| Compound | Space group | Theory | Result |
|---|---|---|---|
| tetragonal Hg<sub>4</sub>ZnS<sub>5</sub> | I-4m2, tetragonal | PBEsol | unit-cell volume (20 atoms) 480.1 Å³ |
| tetragonal Cd<sub>3</sub>ZnSe<sub>4</sub> | I-42m, tetragonal | HSE06 | unit-cell volume 438.5 Å³; number of atoms in the cell 16 |
| rhombohedral K<sub>3</sub>PS<sub>3</sub> | R3m, rhombohedral | MS0 | unit-cell volume (hexagonal axes, Z = 3) 589.8 Å³ |
| tetragonal MoIr<sub>3</sub> | I4/mmm, tetragonal | PBEsol | unit-cell volume 114.1 Å³; number of atoms in the cell 8; volume per atom 14.26 Å³ |
| monoclinic CrVTe<sub>4</sub> | P2/m, monoclinic | r2SCAN+rVV10 | unit-cell volume (6 atoms) 153.1 Å³ |
| Mg4SSe2Te | I-42m | AM05 | unit-cell volume 441.1 Å³; number of formula units Z 2 |
| Al4TeSe2S | Pm | rVV10 | unit-cell volume 213.6 Å³; number of formula units Z 1; volume per atom 26.70 Å³ |
| tetragonal TiAuSi<sub>2</sub> | P4/mmm, tetragonal | r2SCAN+SOC | unit-cell volume (Z = 1) 59.63 Å³ |
| tetragonal CoCrO<sub>4</sub> | I4<sub>1</sub>md, tetragonal | r2SCAN+U | unit-cell volume 216.2 Å³; number of formula units Z 4; volume per atom 9.010 Å³ |
| W3Ru2SiC | Fd-3m | r2SCAN | unit-cell volume (112 atoms) 1458 Å³; volume per atom 13.02 Å³ |
| tetragonal PtCd<sub>8</sub> | I4/mmm, tetragonal | r2SCAN | unit-cell volume 360.7 Å³; number of atoms in the cell 18 |
| monoclinic Cu<sub>2</sub>Hg<sub>2</sub>SnSe<sub>5</sub> | C2, monoclinic | r2SCAN+rVV10 | unit-cell volume (160 atoms) 4019 Å³; volume per atom 25.12 Å³ |